orthorhombic Ni4B3 [Pnma, no. 62] by PET-OMat (a learned potential that was trained on PBE), at its own relaxed structure and not DFT's -> unit cell volume 234.1 Å³, number of formula units Z 4
trigonal TiSn2NbTe8 [P3m1, no. 156] by rVV10 -> cell volume (12 atoms) 366.1 Å³